We ran r²SCAN on Ba3Sr2Ag3 in Cmcm and found that its mean atomic volume is 40.1 A^3/atom. When face-centered cubic Pt (111) deposited on body-centered cubic Ta (100), fit 2 is calculated with r2SCAN+rVV10, the interface separation energy is 5.77 J/m2, the d_min (film–substrate) is 2.56 Å and the contact potential Vc is 1.97 eV. Measurements on SiSeS (phase not stated) find a density of 2.67 g/cm³ (orthorhombic, shock-synthesised, X-ray density). When SiSeS in Ima2, orthorhombic is calculated with r2SCAN+rVV10, the E_hull is 18 meV/atom, the cohesive energy (E_coh) is 4.14 eV/atom and the density is 2.91 g/cm³. We ran r²SCAN on a neutral vacancy on the magnesium sublattice (9-fold site) in Mg8Pd2Sn3 in Cmmm, orthorhombic (relative to the pure elements, supercell of 26 atoms) and found that its formation energy E_f is 0.76 eV. We ran r2SCAN shifted to the HSE06 gap on Cs2K2RuO4 in C2/m, monoclinic and found that its static index of refraction (electronic only) is 1.95, its high-frequency dielectric constant ε∞ is 3.79, its index of refraction at 589 nm is 2.17, its optical anisotropy Δn in the long-wavelength limit is 0.250, its birefringence Δn at 589 nm is 0.448 and its direct optical absorption onset E_onset at 1 μm⁻¹ is 2.10 eV. When amorphous P10Se60Te30 is calculated with r2SCAN+rVV10 (remark: a learned potential made the glass), the density is 4.65 g/cm³. When SrDy2O4 in Pnma, orthorhombic (for T = 300 K) is calculated with r²SCAN, the frequency at 50% cumulative lattice thermal conductivity for 100 nm grains is 81 cm⁻¹ and the frequency at 90% cumulative lattice thermal conductivity for 100 nm grains is 160 cm⁻¹. We ran r2SCAN+rVV10 on Na2CeCu2Te4 in C2/m and found that its log-log slope of magnetic moment versus volume is 5.35 and its bulk modulus is 27.9 GPa. We ran r2SCAN+rVV10 on the (10-14) surface of La2SnSe in R-3m and found that its vacuum work function is 3.60 eV. When Gd5Pd2Sb in I4/mcm is calculated with r²SCAN, the mean atomic volume is 26.5 A^3/atom. We ran r²SCAN on TiRu5Si4 in P4/mmm and found that its lowest Γ-point phonon frequency excluding acoustic modes (imaginary reported as negative) is 62.77 cm⁻¹. When germanium-site antimony in γ-Mg2GeO4 is calculated with r2SCAN with HSE06 band edges, the zero-phonon line (ZPL) for hole capture at q = 0 is 3.75 eV.